Computed values

compound  symmetry  case  method  result
CuGePS(01-12) surface  R3m, rhombohedral  terminated by PS over CuGe and, on the other side, terminated by CuGe over PS  DFT (r2SCAN)  mean specific surface energy 0.71 J m-2; tensile surface stress averaged over both faces and all in-plane directions 1.1 N/m
Hf$_{4}$BN$_{3}$(2 1 0) surface  Pm-3m, cubic  terminated by Hf$_{2}$N$_{2}$ over Hf$_{2}$BN and, on the other side, terminated by Hf$_{2}$BN over Hf$_{2}$N$_{2}$  DFT (r2SCAN)  mean specific surface energy 2.48 J m-2; tensile surface stress averaged over both faces and all in-plane directions 1.5 N/m
9R-cesium nickel fluoride(10-10) surface  -  terminated by CsF$_{0.5}$ (out of Cs$_{3}$Ni$_{3}$F) over a half layer of F, 0.5 F (out of 2 F), a half layer of F, Cs$_{2}$Ni$_{1.5}$F (out of Cs$_{3}$Ni$_{3}$F), F, a half layer of F, 1.5 F (out of 2 F), 2 F, a half layer of F, Cs$_{2.5}$Ni$_{3}$F (out of Cs$_{3}$Ni$_{3}$F) and F and, on the other side, terminated by 0.5 Cs (out of Cs$_{3}$Ni$_{3}$F) over a half layer of F, 0.5 F (out of 2 F), a half layer of F, CsNi$_{1.5}$ (out of Cs$_{3}$Ni$_{3}$F), F, a half layer of F, 1.5 F (out of 2 F), 2 F, a half layer of F, Cs$_{2}$Ni$_{3}$F$_{0.5}$ (out of Cs$_{3}$Ni$_{3}$F) and F  r²SCAN+U  mean specific surface energy 0.39 J m-2; occupied surface-state energy relative to the VBM 0.31 eV; E$_{CBM}$ − E$_{SS}$ (lowest unoccupied surface state) 0.83 eV; tensile surface stress averaged over both faces and all in-plane directions 0.2 N/m
Ba5Bi3O  I4/mcm  (001) surface, ending in 1.5 Ba (out of 2 Ba) over BiO and, on the other side, ending in 0.5 Ba (out of 2 Ba) over BaBi2  r²SCAN+rVV10  mean specific surface energy 0.77 J m-2; tensile surface stress averaged over both faces and all in-plane directions 0.6 N/m
V6C5  P3112  (10-10) surface, ending in V4C4 over 2 V and, on the other side, ending in V2C5 over 4 V  DFT (r2SCAN)  mean specific surface energy 3.34 J m-2; tensile surface stress averaged over both faces and all in-plane directions 1.0 N/m
Ti3CrC2As2  P3m1  (10-10) surface, ending in As (out of TiCrAs) over 2 Ti (out of Ti2As) and 2 C and, on the other side, ending in As (out of Ti2As) over TiCr (out of TiCrAs) and 2 C  DFT (r2SCAN)  mean specific surface energy 1.63 J m-2; tensile surface stress averaged over both faces and all in-plane directions 2.8 N/m
SrNb$_{4}$O$_{6}$(1 0 1) surface  P4/mmm, tetragonal  terminated by Sr (out of SrNb) over O (out of NbO$_{2}$) and NbO$_{2}$ and, on the other side, terminated by NbO (out of NbO$_{2}$) over Nb (out of SrNb), NbO$_{2}$ and SrNb  DFT (r2SCAN)  mean specific surface energy 1.51 J m-2; tensile surface stress averaged over both faces and all in-plane directions 2.2 N/m
SrAuZn3  I4mm  (101) surface, ending in half a plane of Sr over Zn and Au and, on the other side, ending in half a plane of Sr over Zn and Zn  DFT (r2SCAN)  mean specific surface energy 0.94 J m-2; tensile surface stress averaged over both faces and all in-plane directions 0.0 N/m
Zr$_{3}$CoNiPdAl$_{3}$(10-10) surface  P-6, hexagonal  terminated by NiAl over Zr and, on the other side, terminated by Al over Pd  DFT (r2SCAN)  mean specific surface energy 2.04 J m-2; tensile surface stress averaged over both faces and all in-plane directions 1.5 N/m
lanthanum nickel carbide (LaNiC$_{2}$)  Amm2, orthorhombic  (1 0 0) surface plane, terminated by NiC$_{2}$ over La and, on the other side, terminated by La over NiC$_{2}$  DFT (r2SCAN)  mean specific surface energy 1.59 J m-2; tensile surface stress averaged over both faces and all in-plane directions 0.8 N/m
YCr2Si2  I4/mmm  (101) surface, ending in Cr over Si and, on the other side, ending in Y over Cr  DFT (r2SCAN)  mean specific surface energy 1.98 J m-2; tensile surface stress averaged over both faces and all in-plane directions -0.1 N/m
In$_{4}$Sb$_{3}$Se(0 0 1) surface  I-42m, tetragonal  terminated by 2 Sb over 2 In and, on the other side, terminated by 2 In over SbSe  r²SCAN+rVV10  mean specific surface energy 0.47 J m-2; tensile surface stress averaged over both faces and all in-plane directions 1.6 N/m
Y$_{5}$Rh$_{4}$Ir(0 0 1) surface  P4/mmm, tetragonal  terminated by a half layer of Rh over Y, Rh, Y, Rh, Y and Ir and, on the other side, terminated by a half layer of Rh over Y, Rh, Y and Ir  DFT (r2SCAN)  mean specific surface energy 1.65 J m-2; tensile surface stress averaged over both faces and all in-plane directions -0.8 N/m
Hf3TaN  Pm-3m  (100) surface, ending in HfTa over Hf2N and, on the other side, ending in Hf2N over HfTa  DFT (r2SCAN)  mean specific surface energy 1.99 J m-2; tensile surface stress averaged over both faces and all in-plane directions 2.9 N/m
La$_{2}$Ir$_{2}$O$_{7}$(1 1 0) surface  Fd-3m, cubic  terminated by 2 O over LaIr and, on the other side, terminated by LaIrO$_{3}$ over 2 O  DFT (r2SCAN)  mean specific surface energy 1.22 J m-2; tensile surface stress averaged over both faces and all in-plane directions -0.9 N/m
TmRh$_{3}$C(1 0 0) surface  Pm-3m, cubic  terminated by TmRh over Rh$_{2}$C and, on the other side, terminated by Rh$_{2}$C over TmRh  DFT (r2SCAN)  mean specific surface energy 1.92 J m-2; tensile surface stress averaged over both faces and all in-plane directions 3.6 N/m